DFT results

Task: estimate the r2SCAN+rVV10 result for MnC12N4H8Se2Cl2 (P-1).
Answer: lattice vibrational entropy at 50 K 52 J/(mol K), lattice vibrational entropy at 100 K 133 J/(mol K), lattice vibrational entropy at 200 K 273 J/(mol K), lattice vibrational entropy at 298 K 389 J/(mol K), lattice vibrational entropy at 600 K 679 J/(mol K) and lattice vibrational entropy at 1000 K 963 J/(mol K)

Q: What does r2SCAN+rVV10 give for ordered In0.5Al0.5Sb (P-4m2)?
A: The constant-volume heat capacity (Cv, 50 K) is 18.8 J/(mol K), the constant-volume heat capacity (Cv, 100 K) is 32.8 J/(mol K), the constant-volume heat capacity (Cv, 200 K) is 43.8 J/(mol K), the constant-volume heat capacity (Cv, 298 K) is 46.8 J/(mol K), the constant-volume heat capacity (Cv, 600 K) is 49.0 J/(mol K) and the constant-volume heat capacity (Cv, 1000 K) is 49.6 J/(mol K).